* α-cristobalite SiO2 (space group P41212): PET-OMAD-S (machine-learned potential) unit cell volume 178.2 Å³, number of formula units Z 4, volume per atom 14.85 Å³
* Ta5Fe3Os2Sb5 (space group Imm2, #44): PBE unit cell volume (Z = 2) 560.1 Å³
* GaAl2BO6 (space group Pna21): r2SCAN conventional cell volume 342.8 Å³, number of formula units Z 4
* Ta2W2Se6TeS (space group Cm, #8): r2SCAN+D3(BJ) cell volume 519.2 Å³, number of formula units Z 2
* Cd3AsCl3 (space group Pm, #6): HSE06 cell volume V (Z = 1) 231.0 Å³
* K2ZnO2 (space group Ibam): HSE06 unit cell volume 338.8 Å³, number of atoms in the cell 20, volume per atom 16.94 Å³
* ScTi2N2 (space group Immm, #71): PBEsol unit cell volume (10 atoms) 121.0 Å³
* CSi3 (space group Pmmn, #59): r2SCAN cell volume (8 atoms) 118.3 Å³